DFT results

## wurtzite CdSe (P63mc)
rev-vdW-DF2 results
volume of the conventional unit cell: 116.6 Å³
number of atoms in the cell: 4

## SnHf2S5Se (Cm)
r²SCAN+D3(BJ) results
volume of the conventional unit cell: 420.0 Å³
number of formula units Z: 2
volume per atom: 23.33 Å³